First-principles data

LiSc(TeO3)2 in R3
functional: r2SCAN+D4
bulk modulus: 31 GPa

MgV2O6 in Amm2
functional: DFT-r2SCAN
bulk modulus: 68 GPa

Zn2InF8 in P-1
functional: r2SCAN+rVV10
bulk modulus: 43 GPa

Ba3Fe2GeO9 in P-3m1
functional: SevenNet-l3i5 (machine-learned potential)
bulk modulus: 118 GPa

V7Sn in I4/mmm
functional: DFT-PBEsol
bulk modulus: 184 GPa

SnLaSbS6 in P312, No. 149
functional: DFT-PBEsol
bulk modulus: 63 GPa

Al4Co6WTi in Pmmm, No. 47
functional: PET-OMat-S (machine-learned potential)
bulk modulus: 176 GPa

Pt7ScGe2 in I4/mmm, No. 139
functional: DFT-r2SCAN
bulk modulus: 206 GPa

RhCoZrSc in F-43m, No. 216
functional: DFT-r2SCAN
bulk modulus: 141 GPa

CaIn2Bi2 in P63/mmc
functional: r2SCAN+rVV10
bulk modulus: 38 GPa

wadeite-type SnK2Si3O9
functional: DFT-r2SCAN
bulk modulus: 79 GPa

BaB2SiS6 in P1, No. 1
functional: PET-MAD-S 1.6 (machine-learned potential)
bulk modulus: 49 GPa

InRhRuHf in P-43m, No. 215
functional: DFT-PBEsol
bulk modulus: 203 GPa

GaInCuAgSe4 in I-4, No. 82
functional: r2SCAN+rVV10
bulk modulus: 63 GPa

Al2InSc3N6 in Pmmm, No. 47
functional: DFT-PBEsol
bulk modulus: 214 GPa

Co4Sr3BaO12 in P1, No. 1
functional: r2SCAN+U
bulk modulus: 88 GPa

Al3Ti5 in Cmmm, No. 65
functional: DFT-r2SCAN
bulk modulus: 108 GPa

MnMgBi2O6 in P2_1/c, No. 14
functional: r2SCAN+U
bulk modulus: 118 GPa

Mo5Ta4Hf in P4/mmm, No. 123
functional: DFT-r2SCAN
bulk modulus: 219 GPa

magnesium metaphosphate (MgP2O6) in C2/c, No. 15
functional: DFT-r2SCAN
bulk modulus: 87 GPa

Ti3PN in Cmcm
functional: DFT-r2SCAN
bulk modulus: 202 GPa

Rb2TlInTe2 in Pm
functional: PET-OMat-S (machine-learned potential)
bulk modulus: 11 GPa

Au2ScYSi2 in P3m1, No. 156
functional: PET-MAD-S 1.6 (machine-learned potential)
bulk modulus: 103 GPa

Rh2YGe2 in P4/nmm, No. 129
functional: DFT-r2SCAN
bulk modulus: 153 GPa

Ir4NiLa2As3 in P-4m2, No. 115
functional: DFT-r2SCAN
bulk modulus: 172 GPa

C15H12N6OPbS2 in P-1, No. 2
functional: r2SCAN+rVV10
bulk modulus: 15 GPa

RuNi2Cr in Pmmn, No. 59
functional: DFT-r2SCAN
bulk modulus: 202 GPa

Mg3ZnO2S2 in C2
functional: HISS
bulk modulus: 95 GPa

Pt3Zn in I4/mmm
functional: DFT-r2SCAN
bulk modulus: 235 GPa

In4CoSr in Pmma, No. 51
functional: DFT-r2SCAN
bulk modulus: 51 GPa

thortveitite-type dicobalt diphosphate
functional: r2SCAN+U+rVV10
bulk modulus: 146 GPa

Ir5Mn3 in Cmmm, No. 65
functional: DFT-r2SCAN
bulk modulus: 248 GPa